Calculated properties

Mg₂MnWN₄ (No. 4); DFT-r2SCAN; unit cell volume 205.8 Å³; number of formula units Z 2
OsSi₂P₄ (No. 7); DFT-r2SCAN; unit-cell volume (Z = 2) 229.0 Å³
Pt2Mo-type VNi₂; DFT-PBEsol; volume of the conventional unit cell (6 atoms) 65.93 Å³; volume per atom 10.99 Å³
Sr₄ZnO₅ (No. 79); rigid-ion Morse (force field); volume of the unit cell 312.8 Å³; number of atoms in the cell 20
SiSn (P-6m2); DFT-PBEsol; conventional cell volume 107.3 Å³; number of formula units Z 2; volume per atom 26.84 Å³
Ra₂ZrTe₄ (No. 139); r2SCAN+rVV10; volume of the conventional unit cell 556.9 Å³; number of formula units Z 2; volume per atom 39.78 Å³
orthorhombic CuGeO3 (Pmma); BLYP (remark: it relaxed far from the starting structure); cell volume V 190.3 Å³; number of formula units Z 2; volume per atom 19.03 Å³
Na₂LiAg₃C₆ (No. 155); DFT-PBEsol; cell volume (hexagonal axes) 704.7 Å³; number of atoms in the cell 36
BaPI (No. 9); PET-OMat-S (machine-learned potential); volume of the conventional unit cell 446.5 Å³; number of formula units Z 4; volume per atom 37.21 Å³
LiBrF6 (R-3); SevenNet-l3i5 (machine-learned potential) (remark: doubtful: it relaxed to a cell whose proportions differ from the given one's by over 8%); volume of the conventional unit cell (hexagonal axes) 442.8 Å³; number of formula units Z 3
LiYMgN₂ (No. 156); DFT-r2SCAN; unit-cell volume 60.10 Å³; number of atoms in the cell 5
TiPtPd2 (P4/mmm); SCAN; volume of the conventional unit cell (4 atoms) 58.39 Å³
bismuth tellurium chloride (BiTeCl) (No. 186); revTPSS; conventional cell volume 223.0 Å³; number of atoms in the cell 6; volume per atom 37.16 Å³
HfZrTi₂S₈ (No. 156); DFT (LDA); unit cell volume 229.0 Å³; number of formula units Z 1
MgHfCu₂ (No. 123); DFT-r2SCAN; unit-cell volume 64.95 Å³; number of atoms in the cell 4
ZrIrCo₅Ge₆ (No. 35); PET-OMat-S (machine-learned potential); unit-cell volume (Z = 2) 358.7 Å³
europium(II) titanate (EuTiO₃) (No. 221); r2SCANh; cell volume V (Z = 1) 58.90 Å³; volume per atom 11.78 Å³
Fe₆SiSn₂ (No. 189); WC; cell volume V 121.8 Å³; number of atoms in the cell 9
PoAsBr (No. 156); vdW-DF-cx; volume of the conventional unit cell (Z = 1) 86.51 Å³
LaAu₂ (No. 74); DFT-PBE; cell volume (Z = 4) 293.9 Å³; volume per atom 24.49 Å³
Na2CdS2 (C2/c); DFT-r2SCAN; unit-cell volume (20 atoms) 485.2 Å³
gadolinium molybdate (Gd₂Mo₃O₁₂) (No. 32); r2SCAN+U; unit cell volume (68 atoms) 1165 Å³
Hf7SiO16 (F-43m); DFT-r2SCAN; unit cell volume (96 atoms) 1035 Å³; volume per atom 10.78 Å³
TaSeO₅ (No. 1); DFT-r2SCAN; unit cell volume (Z = 2) 216.9 Å³; volume per atom 15.49 Å³
rhombohedral Sb (R-3m); PET-OMat-S (machine-learned potential); volume of the unit cell (hexagonal axes, 6 atoms) 192.2 Å³; volume per atom 32.04 Å³
ReMoO₆ (No. 123); PET-MAD-S 1.6 (machine-learned potential); unit-cell volume (Z = 1) 106.9 Å³; volume per atom 13.37 Å³
ditin trisulfide (Sn₂S₃) (No. 12); DFT (LDA); cell volume (Z = 2) 216.0 Å³; volume per atom 21.60 Å³
V₂GaSn (No. 123); DFT-r2SCAN; cell volume V 66.72 Å³; number of formula units Z 1
ZrNi₄In (No. 216); MACE-MPA-0 (machine-learned potential); volume of the unit cell 332.4 Å³; number of formula units Z 4; volume per atom 13.85 Å³
Mn₂VO₅ (No. 62); r2SCAN+U; cell volume V 393.6 Å³; number of formula units Z 4
CsCl-type TiRu; AM05; conventional cell volume (Z = 1) 28.12 Å³
WHfO4 (Cmmm); DFT-PBE; conventional cell volume 146.4 Å³; number of formula units Z 2